Computed values

Experimentally, Pu2O3 (P-3m1) has an ordered moment of 0.85 μB (β, hexagonal La2O3 type, for Pu). We ran r2SCAN+SOC on beta-Pu2O3 and found that its highest spin magnetic moment among all atomic sites is 4.807 Bohr magnetons and its maximum absolute site-resolved orbital moment m_orb is 1.556 Bohr magnetons.

We ran HISS on the (100) surface of Cs2CuMnCl6 (space group I4/mmm) (7.2 Å film) and found that its highest spin magnetic moment among all atomic sites is 4.118 Bohr magnetons.

When Mn2CuGe (space group P4/mmm, #123) (↑↑↓↓ spin order) is calculated with DFT-PBEsol, the highest spin magnetic moment among all atomic sites is 2.546 Bohr magnetons, the energy difference ΔE with respect to the FM-initialised solution is 66.57 meV per Mn atom and the electronic density of states near the Fermi level (within about 0.4 eV) is 0.784 states/eV per atom.

We ran PBEsol+SOC on GdP5 (space group P21/m) and found that its highest spin magnetic moment among all atomic sites is 6.750 Bohr magnetons and its maximum absolute site-resolved orbital moment m_orb is 0.035 Bohr magnetons.

When CuTa2O6(100) surface (space group Imm2, #44) (5.7 Å thick) is calculated with DFT-PBEsol, the highest spin magnetic moment among all atomic sites is 0.539 Bohr magnetons.

We ran rVV10+SOC on Li2UBr6 (space group P-31c, #163) (remark: not the ground state) and found that its highest spin magnetic moment among all atomic sites is 1.848 Bohr magnetons and its maximum absolute site-resolved orbital moment m_orb is 1.583 Bohr magnetons.

When Ta2MnS2Se4 (space group P3m1, #156) (alternating spin-up and spin-down (10-10) planes) is calculated with DFT-HSE06, the highest spin magnetic moment among all atomic sites is 3.664 Bohr magnetons.

When MnNi3(0001) surface (space group P63/mmc, #194) (4.0 Å thick) is calculated with r2SCAN+rVV10, the highest spin magnetic moment among all atomic sites is 3.933 Bohr magnetons.

We ran DFT-HSE06 on phosphorus incorporated on the oxygen sublattice (site 2 of 2) in beta-BeH2O2 (substitution level 1/16) (remark: doubtful: the result may have an error that comes from the set-up or the analysis) and found that its highest spin magnetic moment among all atomic sites is 0.115 Bohr magnetons.

When hexagonal Gd2O3 (shear strain of +2.25% between the [1-100] and [0001] directions) is calculated with TASK, the highest spin magnetic moment among all atomic sites is 6.745 Bohr magnetons.

When FePd4 (space group I4/m) (spins parallel) is calculated with DFT-r2SCAN, the highest spin magnetic moment among all atomic sites is 3.438 Bohr magnetons.

We ran PBEsol+SOC on Mn2HfTeO8 (space group Cmmm, #65) and found that its highest spin magnetic moment among all atomic sites is 2.847 Bohr magnetons and its maximum absolute site-resolved orbital moment m_orb is 0.016 Bohr magnetons.